[HSE06, with r²SCAN's spin-orbit correction] Ge3O3N2 (space group Pbam), wavelength: 248, thickness: 2000, diameter: 50, bias: 3, gap: HSE06, bands: semilocal: calculated photodiode band gap = 3.43 eV
[r²SCAN] CsHg(CO3)2 (space group C2/c): n(O 2p) per atom summed over filled states = 4.7, occupied O 2p band center relative to the Fermi level = -3.39 eV
[MACE-MPA-0 (machine-learned potential)] La3Y2LuSb3P3 (space group Cm): min. optical phonon freq. at Γ (imag. as negative) = 70.49 cm^-1
[r²SCAN] intermetallic Hf3CdHg2Ga6 (space group C2/m), at 6 GPa: calculated E_g = 0.00 eV
[r²SCAN] TiWC (space group P21/c): L* value = 76, color coordinate a* = 1, b* coordinate in CIELAB colour space = -1, chroma in the CIE L*a*b* colour space = 1
[r²SCAN] Ag2CuSbS4 (space group I-42m): thermal expansion coefficient along the a axis at 300 K = 8.6 ppm/K, thermal expansion coefficient along the b axis at 300 K = 8.6 ppm/K, α_c(300 K) = 7.0 ppm/K
[r²SCAN+rVV10 shifted to the HSE06 gap] C22H18N4O2S2 (space group P-1): refractive index in the long-wavelength limit = 1.90, high-frequency dielectric constant = 3.59, 589 nm refractive index = 1.98, Δn(λ → ∞) = 0.438, birefringence Δn at 589 nm = 0.533, Abbe's number = 11
[r²SCAN] intermetallic Y4ZrAg5 (space group P4/mmm): enthalpy of formation = -0.24 eV per atom
[r²SCAN] TaCoCu2 (space group Pmmn): volume = 12.6 Å³ per atom
[r²SCAN] W2MoS6 (tungsten molybdenum sulfide), atomically thin sheet: IP = 5.96 eV
[r²SCAN with HSE06's shift] glassy Hf–Zr–Nb–O (23.1 at.% Hf, 4.9 at.% Zr, 4.6 at.% Nb and 67.4 at.% O) (remark: a learned potential made the glass): calculated E_Tauc = 4.430 eV, n (λ = 633 nm) = 2.149
[r²SCAN] intermetallic V2Co2Ir (space group P4/mbm): first-neighbor distance r(V–Co) = 2.31 Å, first-neighbor distance r(Co–Ir) = 2.59 Å
[PBE0] Cu2SnS2Se (space group Cmc2_1): calculated E_g = 1.23 eV
[r²SCAN] BaSi2O2N2 (space group Cmc2_1) (remark: signs depend on the cell's orientation): Pockels tensor component r42 (electronic part) = -0.18 pm/V, Pockels tensor component r51 (electronic part) = -0.47 pm/V, Pockels tensor component r13 (electronic part) = -0.49 pm/V, Pockels tensor component r33 (electronic part) = 0.18 pm/V, Pockels tensor component r23 (electronic part) = -0.19 pm/V
[derived from HSE06, and from the study of self-trapping (r²SCAN, with the carrier's self-interaction removed), with any spin-orbit correction] KNaTiGeO5 (space group P4/nmm): calculated bandgap with any SOC correction, minus the depth of the electron polaron level = 3.03 eV
[r²SCAN+rVV10] P-3m1 BaMg2Sb2(0001) on I-42m Cu2CdGeSe4(001): work per unit area to separate the interface into two free surfaces = 0.70 J m⁻², shortest film–substrate distance = 2.54 Å, interface dipole Δ = -0.50 eV
[r²SCAN+rVV10] RbC6HO4Cl2·2H2O (space group P2_1/c): mean Rb Bader volume = 26.6 Å3, mean H Bader volume = 1.8 Å3, mean C Bader volume = 7.2 Å3, mean O Bader volume = 17.3 Å3, mean Cl Bader volume = 26.0 Å3
[HSE06+SOC] La2O2(CN2) (space group P-3m1), mobile electrons: maximum power factor divided by relaxation time at 300 K = 16 ×10¹⁰ W/(m K² s), maximum power factor divided by relaxation time at 600 K = 32 ×10¹⁰ W/(m K² s), maximum power factor divided by relaxation time at 900 K = 40 ×10¹⁰ W/(m K² s)
[PET-OMAD-S (machine-learned potential)] Sr3MgO (strontium magnesium oxide) (space group Pm-3m): B_0 = 37 GPa
[r²SCAN+rVV10] ZnIn2Se4 (space group I-4), at 300 K: frequency below which phonons contribute 50% of κ_L in 100 nm grains = 41 cm^-1, frequency below which phonons contribute 90% of κ_L in 100 nm grains = 75 cm^-1
[r²SCAN with HSE06 band edges] spinel ZnIn2O4 (space group Fd-3m), O-site vacancy (remark: further charges may be stable): zero-phonon line (ZPL) for hole capture at q = +1 = 2.23 eV, reorganisation energy λ for hole capture by a centre of charge +1 = 0.73 eV, average phonon energy for hole capture in charge state +1 = 43 meV, S (Huang–Rhys, lower bound) for h⁺ capture at q = +1 = 16.8, classical energy barrier for hole capture by multiphonon emission at charge +1 = 0.78 eV, photoluminescence peak energy for radiative recombination of a valence-band hole with the defect in charge state +1 = 1.50 eV
[r²SCAN+rVV10] SrLaTeSe (space group R3m): mean net atomic charge of Sr from Bader analysis = 1.42 e, mean net atomic charge of La from Bader analysis = 1.58 e, mean net atomic charge of Te from Bader analysis = -1.46 e, mean net atomic charge of Se from Bader analysis = -1.55 e
[r²SCAN+rVV10] ordered CrSe0.5S1.5 (space group P3m1), at 300 K: median v_g (heat carriers, lowest-κ direction) = 1.7 km s⁻¹, median relaxation time τ of the heat carriers in the most thermally resistive direction = 60 ps
[HSE] Ga2TeS2 (space group I4_1md), Te-on-Ga antisite (remark: further charges may be stable): trap level E_t − E_v (−/3−) = 2.15 eV, trap depth E_c − E_t (−/3−) = 0.87 eV